With r2SCAN+DMFT at 600 K with a fixed double counting, we obtain for LaNi$_{8}$ in R$\bar{3}$m (double counting: fixed, bands: r2scan, kelvin: 600) a magnetic ions' share of the states at the poorer edge of the gap by DMFT, taken as 0 if there is no gap or a wide band sets it of 0.00 %.
With DFT-r2SCAN, we obtain for the (102) face of La$_{3}$CoZn in P2$_{1}$/m a work function of 2.64 eV.